Calculated properties

crystal; symmetry; functional; remark; result
BaHfN2; I-42d; r²SCAN; -; "stiffness coefficient c11 183 GPa; stiffness coefficient c12 63.8 GPa; stiffness coefficient c13 75.0 GPa; stiffness coefficient c33 83.5 GPa; stiffness coefficient c44 40.0 GPa; stiffness coefficient c66 21.9 GPa"
La3Au2Ge2; C2/m; r²SCAN; -; stiffness coefficient c46 4.6 GPa
LaRh2In; P4/mmm; r²SCAN; -; "stiffness coefficient c11 145 GPa; stiffness coefficient c12 122 GPa; stiffness coefficient c13 94.0 GPa; stiffness coefficient c33 168 GPa; stiffness coefficient c44 28.8 GPa; stiffness coefficient c66 65.9 GPa"
AuTeI; P21/c; r²SCAN+rVV10; -; stiffness coefficient c46 -4.2 GPa
LaCo2GeN; Cmcm; r²SCAN; -; "stiffness coefficient c44 64.4 GPa; stiffness coefficient c55 93.3 GPa; stiffness coefficient c66 81.0 GPa"
LaAuS2; Pc; r²SCAN+rVV10; -; "stiffness coefficient c11 66.2 GPa; stiffness coefficient c12 23.5 GPa; stiffness coefficient c13 29.3 GPa; stiffness coefficient c22 41.3 GPa; stiffness coefficient c23 31.7 GPa; stiffness coefficient c33 74.2 GPa"
Sr2CaF6; Immm; r²SCAN; -; "stiffness coefficient c11 125 GPa; stiffness coefficient c12 49.3 GPa; stiffness coefficient c13 59.4 GPa; stiffness coefficient c22 141 GPa; stiffness coefficient c23 48.7 GPa; stiffness coefficient c33 127 GPa"
La3PSe6; Cmc21; r²SCAN+rVV10 and r²SCAN; -; "stiffness coefficient c11 79.2 GPa; stiffness coefficient c12 31.2 GPa; stiffness coefficient c13 25.3 GPa; stiffness coefficient c22 71.7 GPa; stiffness coefficient c23 23.7 GPa; stiffness coefficient c33 63.8 GPa"
K2Cu3As4O12; C2/m; r²SCAN; -; stiffness coefficient c46 9.1 GPa
BaPd5Si3; Cmcm; r²SCAN; -; "stiffness coefficient c11 170 GPa; stiffness coefficient c12 112 GPa; stiffness coefficient c13 97.5 GPa; stiffness coefficient c22 197 GPa; stiffness coefficient c23 71.1 GPa; stiffness coefficient c33 190 GPa"
SrCaHf2O6; Pmc21; r²SCAN; -; "stiffness coefficient c44 106 GPa; stiffness coefficient c55 101 GPa; stiffness coefficient c66 91.6 GPa"
Cs3VO3Se; P2_1/m; r²SCAN+rVV10; -; stiffness coefficient c46 0.9 GPa
Sr3CaRu2O9; P2_1/c; r²SCAN; -; stiffness coefficient c46 -6.2 GPa
Ag3Mg2RuO6; C2/m; r²SCAN; elastically unstable; "stiffness coefficient c44 -59.0 GPa; stiffness coefficient c55 8.1 GPa; stiffness coefficient c66 67.5 GPa; stiffness coefficient c15 -5.0 GPa; stiffness coefficient c25 -0.1 GPa; stiffness coefficient c35 -13.5 GPa"
Ta5VC6; C2/m; r²SCAN; -; stiffness coefficient c46 40.6 GPa
Zn4MnSe5; Cm; r²SCAN and PBEsol+U; -; "stiffness coefficient c44 31.8 GPa; stiffness coefficient c55 26.6 GPa; stiffness coefficient c66 19.7 GPa; stiffness coefficient c15 3.3 GPa; stiffness coefficient c25 7.5 GPa; stiffness coefficient c35 -10.7 GPa"
AgAlCl4; I-4; r²SCAN+rVV10; -; "stiffness coefficient c11 17.2 GPa; stiffness coefficient c12 9.1 GPa; stiffness coefficient c13 12.5 GPa; stiffness coefficient c33 18.4 GPa; stiffness coefficient c44 4.8 GPa; stiffness coefficient c66 3.1 GPa"
Nb5Fe4Si4; I4/m; r²SCAN; -; "stiffness coefficient c11 303 GPa; stiffness coefficient c12 142 GPa; stiffness coefficient c13 140 GPa; stiffness coefficient c33 278 GPa; stiffness coefficient c44 117 GPa; stiffness coefficient c66 118 GPa"
C10H4N2S2; P-1; r²SCAN+rVV10; -; "stiffness coefficient c24 9.0 GPa; stiffness coefficient c25 4.6 GPa; stiffness coefficient c26 -6.9 GPa; stiffness coefficient c34 8.2 GPa; stiffness coefficient c35 3.5 GPa; stiffness coefficient c36 -0.3 GPa"
Sr7Sn3N2; Cmmm; r²SCAN; -; "stiffness coefficient c44 29.9 GPa; stiffness coefficient c55 34.0 GPa; stiffness coefficient c66 31.6 GPa"
Y3Pd4Ga2; C2/m; r²SCAN; -; stiffness coefficient c46 -6.2 GPa
SrNiPdZn; R3m; r²SCAN; -; "stiffness coefficient c11 137 GPa; stiffness coefficient c12 48.6 GPa; stiffness coefficient c13 24.5 GPa; stiffness coefficient c33 93.3 GPa; stiffness coefficient c44 14.4 GPa; stiffness coefficient c14 2.2 GPa"
BaSrTi2N4; P4mm; r²SCAN; -; "stiffness coefficient c11 196 GPa; stiffness coefficient c12 148 GPa; stiffness coefficient c13 70.0 GPa; stiffness coefficient c33 145 GPa; stiffness coefficient c44 44.9 GPa; stiffness coefficient c66 131 GPa"
(H3O)Ag(HSO4)2; P2_1/c; r²SCAN+rVV10; -; "stiffness coefficient c11 40.1 GPa; stiffness coefficient c12 22.4 GPa; stiffness coefficient c13 18.4 GPa; stiffness coefficient c22 68.8 GPa; stiffness coefficient c23 33.0 GPa; stiffness coefficient c33 60.5 GPa"
Sc4GaC2Bi; P-6m2; r²SCAN; -; "stiffness coefficient c11 196 GPa; stiffness coefficient c12 67.4 GPa; stiffness coefficient c13 40.6 GPa; stiffness coefficient c33 185 GPa; stiffness coefficient c44 51.6 GPa"
Pd5Ga3; Pbam; r²SCAN; -; "stiffness coefficient c11 219 GPa; stiffness coefficient c12 106 GPa; stiffness coefficient c13 141 GPa; stiffness coefficient c22 239 GPa; stiffness coefficient c23 145 GPa; stiffness coefficient c33 226 GPa"
Sr3Pd4Al7; C2/m; r²SCAN; -; stiffness coefficient c46 12.3 GPa
CaAu; Pnma; r²SCAN; -; "stiffness coefficient c11 65.3 GPa; stiffness coefficient c12 45.8 GPa; stiffness coefficient c13 35.8 GPa; stiffness coefficient c22 85.0 GPa; stiffness coefficient c23 47.4 GPa; stiffness coefficient c33 85.2 GPa"
Sc6Ni5Pd; Cmmm; r²SCAN; -; "stiffness coefficient c11 182 GPa; stiffness coefficient c12 83.9 GPa; stiffness coefficient c13 86.8 GPa; stiffness coefficient c22 181 GPa; stiffness coefficient c23 86.2 GPa; stiffness coefficient c33 178 GPa"
VSbO2; C2/m; r²SCAN+U; -; "stiffness coefficient c11 239 GPa; stiffness coefficient c12 89.4 GPa; stiffness coefficient c13 70.5 GPa; stiffness coefficient c22 254 GPa; stiffness coefficient c23 65.7 GPa; stiffness coefficient c33 334 GPa"
Dy4Rh7Ge6; Im-3m; r²SCAN; -; "stiffness coefficient c11 243 GPa; stiffness coefficient c12 99.1 GPa; stiffness coefficient c44 94.3 GPa"
YPd2Au4; I4/mmm; r²SCAN; -; "stiffness coefficient c11 184 GPa; stiffness coefficient c12 141 GPa; stiffness coefficient c13 101 GPa; stiffness coefficient c33 221 GPa; stiffness coefficient c44 25.8 GPa; stiffness coefficient c66 60.3 GPa"